{"compound": "ZnCdSe2", "space_group": "Pmc21", "method": "PET-OMat-S (machine-learned potential)", "cell volume [Å³]": 213.0, "number of formula units Z": 2}
{"compound": "Ti2Nb2C3 (titanium niobium carbide)", "space_group": "C2/m", "method": "PBEsol", "unit cell volume [Å³]": 164.8, "number of formula units Z": 2}
{"compound": "Si5C", "space_group": "I-4m2", "method": "PBEsol", "volume of the unit cell (Z = 2) [Å³]": 196.3}
{"compound": "MgCu3S4 (magnesium copper sulfide)", "space_group": "P4mm", "method": "PBE", "unit-cell volume (Z = 1) [Å³]": 152.6}